| crystal | space group | system | functional | remark | result |
|---|---|---|---|---|---|
| ZrTa2Se6 | C2/m | - | r2SCAN+rVV10 | - | theoretical band gap with SOC 0.00 eV |
| intermetallic Sc2Ga3Al | P63/mmc | - | DFT (r2SCAN) | - | Fermi-level DOS projected onto Sc 3d orbitals (per eV per Sc atom) 0.95; Fermi-level DOS projected onto Ga 4s orbitals (per eV per Ga atom) 0.024; Fermi-level DOS projected onto Ga 4p orbitals (per eV per Ga atom) 0.19; Fermi-level DOS projected onto Al 3p orbitals (per eV per Al atom) 0.14 |
| intermetallic PdPt3 | Cmmm | - | hybrid DFT (HSE06) | - | theoretical energy gap 0.00 eV |
| Mg6Ga2N | Fm-3m | - | DFT-LDA | - | lowest optical phonon frequency at Γ (imaginary shown as negative) 71.40 cm⁻¹ |
| C13H14CuN4O2S | P-1 | - | r2SCAN+rVV10 | - | density of states effective mass for electrons 18 m0; Nc at 300 K 2e+21 cm⁻³; CB1–CB2 separation within the CBM spin channel 0.22 eV; hole effective mass mp* 3.5 m0; density-of-states mass md* for holes 4.7 m0; valence band effective density of states Nv at 300 K 2.5e+20 cm⁻³ |
| Hf4NbSe6Te6W | P1 | - | r2SCAN+rVV10 | - | mean atomic volume 26.9 Å^3/atom |
| Cd5Se3Te2 | R3m | - | DFT (r2SCAN) | - | lowest optical phonon frequency at Γ (imaginary shown as negative) 21.24 cm⁻¹; directionally averaged lattice thermal conductivity κL at 300 K 4.210 W m⁻¹ K⁻¹; phonon thermal conductivity perpendicular to the c-axis at 300 K 4.350 W m⁻¹ K⁻¹; directionally averaged lattice thermal conductivity at 300 K without isotope scattering 4.265 W m⁻¹ K⁻¹ |
| BrHoSe | Pmmn | H_i | r2SCAN+rVV10, against HSE06's band edges | 4f levels left out | ionization energy of the deepest defect level, measured from the nearer band edge 1.41 eV; donor level below the CBM 1.41 eV; acceptor transition level relative to the valence band maximum 1.76 eV; formation energy of H_i⁺ at the VBM 0.23 eV |
| intermetallic Rh6CuZn | C2/m | - | DFT (r2SCAN) | - | volume-specific absorption cross-section σ_abs/V of a small sphere in H₂O (400–700 nm) 8.3 μm²/μm³; volume-specific absorption cross-section σ_abs/V of a small sphere in H₂O (700–1350 nm) 2.1 μm²/μm³ |
| CdIn2GeN4 | I-42m | - | DFT (r2SCAN) | - | rigidity modulus 63 GPa; tensile modulus 166 GPa |
| intermetallic CaLaIr2Zn | Imm2 | - | DFT (r2SCAN) | - | occupation n_3d per Zn atom 10; centroid of the occupied Zn 3d PDOS (EF = 0) -7.16 eV |
| V12P7 | P-6 | - | DFT (r2SCAN) | - | bulk modulus 211 GPa |
| C15H11CrNO3 | P-1 | - | r2SCAN+rVV10 | - | theoretical energy gap 3.07 eV |
| TlBaPaS4 | I4mm | - | r2SCAN+rVV10 | - | formation energy -1.69 eV atom⁻¹ |
| BrClLuO2Sc | Pmm2 | - | DD-RSH-CAM | - | theoretical energy gap 6.95 eV |
| Cu2MnAlSe4 | I-42m | - | hybrid DFT (HSE06) | - | theoretical energy gap 0.00 eV |
| intermetallic VFe3 | Pm-3m | +1% uniaxial deformation along [111] | DFT-LDA | doubtful | magnetic moment per atom 0.84 μB per atom |
| titanium palladium arsenide Ti2Pd8As | Immm | - | DFT (r2SCAN) | - | average atomic basin volume of titanium from Bader analysis 9.7 Å^3; average atomic basin volume of palladium from Bader analysis 17.0 Å^3; average atomic basin volume of arsenic from Bader analysis 13.7 Å^3 |
| silver platinum indium oxide AgPtInO4 | Imma | - | DFT (r2SCAN) | - | rigidity modulus 36.7 GPa; tensile modulus 101 GPa; Poisson's ratio 0.38; ρ_calc 8.47 g/cc; incompressibility K 137 GPa; A^U 0.58 |
| C2H5FeN2O3S | C2/c | - | r2SCAN+rVV10 | - | hole mass along the b-axis 1.7 m0; m* of holes at 6° from the a-axis 20 m0; mh* (6° from c*) 34 m0 |
| yttrium telluride Y5Te6 | C2/m | - | r2SCAN+rVV10 | - | DOS at the Fermi level 0.44 per eV per atom |
| Mg(VO)2(PO4)2·4H2O | I4/m | - | r2SCAN+U shifted to the HSE06 gap | - | refractive index in the long-wavelength limit 1.66; ε_inf 2.75; n at 589 nm 1.68; Δn (long-wavelength limit) 0.126; refractive-index anisotropy at 589 nm 0.130; νd 50 |
| double perovskite CaF6He2Zr | - | - | DFT (r2SCAN) | - | formation energy -3.29 eV atom⁻¹ |
| Na2ErSbS4 | P2/m | - | DFT (r2SCAN) | 4f levels left out | E_hull 29 meV/atom; ρ_calc 4.28 g/cc; formation energy E_f calculated with spin–orbit coupling (SOC) -1.445 eV atom⁻¹ |